Calculated properties

[r2SCAN] MgHf2Ru5B2 in P4/mbm: electric field gradient Vzz at Mg = -0.34 ×10²¹ V/m², EFG asymmetry (Mg) = 0.00, Mg NQCC (absolute value) = 1.63 MHz, highest zero-field quadrupole resonance frequency of the Mg nuclei = 0.490 MHz, electric field gradient Vzz at Hf = 8.56 ×10²¹ V/m², EFG asymmetry (Hf) = 0.51
[r2SCAN] Au2InGa2 in P63/mmc: electric field gradient Vzz at In = 7.18 ×10²¹ V/m², EFG asymmetry (In) = 0.00, In NQCC (absolute value) = 134 MHz, highest zero-field quadrupole resonance frequency of the In nuclei = 22.3 MHz, electric field gradient Vzz at Ga = -2.65 ×10²¹ V/m², EFG asymmetry (Ga) = 0.00
[r2SCAN+rVV10] RbBe2ScCl8 in R-3: electric field gradient Vzz at Rb = 3.16 ×10²¹ V/m², EFG asymmetry (Rb) = 0.00, Rb NQCC (absolute value) = 10.2 MHz, highest zero-field quadrupole resonance frequency of the Rb nuclei = 5.10 MHz, electric field gradient Vzz at Be = -0.37 ×10²¹ V/m², EFG asymmetry (Be) = 0.00
[r2SCAN] Sr4Ni in Pm-3m: electric field gradient Vzz at Ni = 0.00 ×10²¹ V/m²